Simulation summary

compound  symmetry  functional  result
osbornite (TiN)  -  SCAN  unit cell volume 75.90 Å³; number of atoms in the cell 8; volume per atom 9.488 Å³
Mg2CaSb2  P-3m1  r2SCAN+rVV10  unit cell volume (5 atoms) 140.5 Å³
beta-NaFeO2-type SnMgN2  -  PET-OMAD-S+D3(BJ) (machine-learned potential)  unit cell volume 218.1 Å³; number of atoms in the cell 16; volume per atom 13.63 Å³
wurtzite ZnSe  P63mc  DFT (PBEsol)  unit cell volume (Z = 2) 89.69 Å³; volume per atom 22.42 Å³